compound	space group	functional	result
Nb1 O4 Sb1	No. 115	PBE	cell volume V 74.82 Å³; number of atoms in the cell 6; volume per atom 12.47 Å³
As1 P1 Ta1 V1	No. 44	PET-OMat-S (machine-learned potential)	cell volume V 124.6 Å³; number of atoms in the cell 8; volume per atom 15.57 Å³
SnSO5	Pnma	MACE-MPA-0 (machine-learned potential)	cell volume V 444.3 Å³; number of atoms in the cell 28
Rh2 Ti3	No. 123	r²SCAN	cell volume V (10 atoms) 151.4 Å³